DFT results

| compound | symmetry | system | theory | remark | result | observed |
|---|---|---|---|---|---|---|
| SrFI on phosphorene | - | - | HSE06 with r2SCAN's spin-orbit shift | - | calculated lower sheet's gap 1.55 eV; calculated upper sheet's gap 5.42 eV | - |
| I4/m Ti5Te4(110)/P-3m1 CaCd2Sb2(10-11) interface | - | - | r2SCAN+rVV10 with HSE06 band edges | this method failed a lab check: a barrier's change between two metals on one substrate | electron barrier 0.50 eV; hole barrier 0.07 eV | - |
| monoclinic ZrO2 | P21/c | Cl on O's site next to Nb on Zr's site | DFT-HSE06 | - | binding energy (positive if they attract) (Fermi level at mid-gap) -0.16 eV; binding energy (positive if they attract) (Fermi level at the conduction band's bottom) 0.61 eV; binding energy (positive if they attract) (between neutral defects) 1.15 eV | - |
| PtPd4Ag3Au | Imm2 | +2.25% shear strain between [001] and [100] | EAM (force field) | - | energy relative to the unstrained cell 1.549 meV/atom; shear stress 1.416 GPa | - |
| langbeinite-type Rb2Cd2Be3F12 | - | - | DFT-HSE06 | - | calculated band gap 7.57 eV | - |
| CaB3O5(OH) | Pna2_1 | - | DFT-r2SCAN | - | refractive indices for light polarised (along a) 1.659; refractive indices for light polarised (along b) 1.634; refractive indices for light polarised (along c) 1.622 | CaB3O5(OH) (fabianite, P21/c): refractive index = 1.6375 (at 589 nm, middle principal value) |
| Sr3Ta2O8 | R-3m | - | r2SCAN+D3(BJ)-ATM | - | mean electronic relative permittivity 3.338; long-wavelength refractive index (mean over directions) 1.827; birefringence (extraordinary less ordinary index) 0.034 | - |
| ordered SrAl0.5In1.5 | Cm | - | DFT-PBEsol | - | longitudinal speed of sound in a polycrystal 3.751 km/s; transverse speed of sound in a polycrystal 2.183 km/s; elastic Debye temperature 238.4 K | - |
| Im-3m W(110) on top of P2_13 RhSi(100), lattice match 3 | - | - | r2SCAN+rVV10 | - | work of separation 4.25 J/m²; shortest distance across 2.53 Å; contact potential 0.252 eV | - |
| C24H10N2Na2O18Zn4 | C2/m | - | r2SCAN+rVV10 | - | electron mass (at 14° from the normal to the bc plane) 7.4 m_e; electron mass (at 14° from c) 29 m_e | - |
| Pt2Zn2Ga | P-3m1 | - | DFT-HSE06 | - | density of states within about 0.2 eV of the Fermi level 0.343 states/eV per atom | - |
| I4_1/a SrZnF4(001) on top of P4_2/nmc ZrO2(100) | - | - | r2SCAN+rVV10 | - | work of separation 1.49 J/m²; shortest distance across 2.18 Å; interface dipole -0.206 eV | - |